First-principles data

At the DFT (PBEsol) level, Cd3MgSe4 in No. 166 shows a unit cell volume (hexagonal axes) of 523.6 Å³ and a number of formula units Z of 3.

According to DFT (r2SCAN), Ti4VFe5 in No. 123 (remark: doubtful) has a unit cell volume (10 atoms) of 133.5 Å³ and a volume per atom of 13.35 Å³.

According to DFT (PBEsol), Ta2NiGe in P21/m has a unit cell volume of 120.7 Å³ and a number of formula units Z of 2.

At the DFT (r2SCAN) level, hexagonal lanthanum oxysulphide shows a unit cell volume (5 atoms) of 99.95 Å³.

According to hybrid DFT (HSE06), Cd5(BO3)2F4 in No. 14 has a unit cell volume (34 atoms) of 438.9 Å³ and a volume per atom of 12.91 Å³.

According to DFT (r2SCAN), NiPt3Al6 in No. 156 has a unit cell volume (10 atoms) of 153.8 Å³ and a volume per atom of 15.38 Å³.

At the HSE06+D3 level, Pr2CF2 in No. 164 shows a unit cell volume of 84.40 Å³ and a number of atoms in the cell of 5.

According to DFT (r2SCAN), Y2Zn5Ga3 in No. 72 has a unit cell volume (40 atoms) of 712.8 Å³ and a volume per atom of 17.82 Å³.

At the SevenNet-l3i5 (machine-learned potential) level, MgCdS2 in No. 156 shows a unit cell volume of 295.9 Å³, a number of formula units Z of 3 and a volume per atom of 24.66 Å³.

At the r2SCAN+rVV10 level, Ca5Al9 in R-3m shows a unit cell volume (hexagonal axes) of 935.3 Å³ and a number of atoms in the cell of 42.

At the DFT (r2SCAN) level, ZnHfO3 in R-3 shows a unit cell volume (hexagonal axes, 30 atoms) of 345.9 Å³.

At the B3LYP level, CrVO4-type indium orthophosphate shows a unit cell volume of 302.6 Å³, a number of formula units Z of 4 and a volume per atom of 12.61 Å³.

At the MACE-MPA-0 (machine-learned potential) level, Ga2AlNAs2 in No. 156 shows a unit cell volume of 112.7 Å³ and a number of atoms in the cell of 6.

At the rVV10 level, Sn2SiS3Se3 in No. 156 shows a unit cell volume of 214.4 Å³ and a number of atoms in the cell of 9.

At the DFT (r2SCAN) level, Ga4N3P in No. 156 shows a unit cell volume (Z = 1) of 106.6 Å³.

At the DFT (PBE) level, MgPt in No. 166 shows a unit cell volume (hexagonal axes, Z = 3) of 99.76 Å³ and a volume per atom of 16.63 Å³.